{"formula": "Sc3SnC", "sg": "Pm-3m", "case": "(111) surface, ending in half a plane of C over Sc3Sn", "xc": "DFT (r2SCAN)", "out-of-plane displacement of outer carbon atoms (positive away from the slab centre) [Å]": -0.31}
{"formula": "PbFCl-type NdSF(101) surface", "case": "top layer S, then F", "xc": "DFT (r2SCAN)", "out-of-plane displacement of outer sulfur atoms (positive away from the slab centre) [Å]": -0.03}
{"formula": "TiGa2O5(100) surface", "sg": "Cmcm", "case": "top layer TiGa2O5, then TiGa2O5", "xc": "DFT (r2SCAN)", "out-of-plane displacement of outer gallium atoms (positive away from the slab centre) [Å]": -0.07, "out-of-plane displacement of outer titanium atoms (positive away from the slab centre) [Å]": -0.09}
{"formula": "Rb2SiAs2(110) surface", "sg": "Ibam", "case": "top layer Rb, then As", "xc": "r2SCAN+rVV10", "remark": "The ionisation energy lies outside the usual range, so it may be wrong", "out-of-plane displacement of outer rubidium atoms (positive away from the slab centre) [Å]": -0.13}
{"formula": "cubic double perovskite TaYBa2O6(111) surface", "case": "top layer half a layer of Y, then BaO3", "xc": "DFT (r2SCAN)", "out-of-plane displacement of outer yttrium atoms (positive away from the slab centre) [Å]": -0.21}
{"formula": "Al2SrH2(10-11) surface", "sg": "P-3m1", "case": "top layer H, then Al", "xc": "DFT (r2SCAN)", "out-of-plane displacement of outer hydrogen atoms (positive away from the slab centre) [Å]": -0.17}
{"formula": "CuBaSb(10-10) surface", "sg": "P6_3/mmc", "case": "top layer Cu (out of CuSb), then Sb (out of CuSb) and 2 Ba", "xc": "r2SCAN+rVV10", "out-of-plane displacement of outer copper atoms (positive away from the slab centre) [Å]": -0.46}
{"formula": "Pt5GaP", "sg": "P4/mmm", "case": "(101) surface, ending in half a plane of Pt over Pt and Pt", "xc": "DFT (r2SCAN)", "out-of-plane displacement of outer platinum atoms (positive away from the slab centre) [Å]": -0.20}
{"formula": "PdBaNaH3(10-11) surface", "sg": "P6_3/mmc", "case": "top layer half a layer of Na, then BaH", "xc": "DFT (r2SCAN)", "out-of-plane displacement of outer sodium atoms (positive away from the slab centre) [Å]": -0.35}
{"formula": "rock-salt SnSe(100) surface", "sg": "Fm-3m", "case": "top layer SnSe, then SnSe", "xc": "r2SCAN+rVV10", "out-of-plane displacement of outer tin atoms (positive away from the slab centre) [Å]": -0.10, "out-of-plane displacement of outer selenium atoms (positive away from the slab centre) [Å]": -0.11}
{"formula": "Pb3Zr5O(11-22) surface", "sg": "P6_3/mcm", "case": "top layer Zr2Pb, then 2 Pb", "xc": "DFT (r2SCAN)", "out-of-plane displacement of outer zirconium atoms (positive away from the slab centre) [Å]": -0.49, "out-of-plane displacement of outer lead atoms (positive away from the slab centre) [Å]": 0.17}
{"formula": "CaLaCuSe2S", "sg": "Cmcm", "case": "(010) surface, ending in Ca over 2 Se", "xc": "DFT (r2SCAN)", "out-of-plane displacement of outer calcium atoms (positive away from the slab centre) [Å]": -0.75}